{"formula": "TaNd₃O₇", "sg": "C222₁", "xc": "DFT (r2SCAN)", "electrons per atom (filled shells, Nd 5d)": 1.2, "band centre from the valence band top (filled shells, Nd 5d) [eV]": -2.28, "electrons per atom (filled shells, Ta 5d)": 2.3, "band centre from the valence band top (filled shells, Ta 5d) [eV]": -3.69, "electrons per atom (filled shells, O 2p)": 4.9, "band centre from the valence band top (filled shells, O 2p) [eV]": -1.90}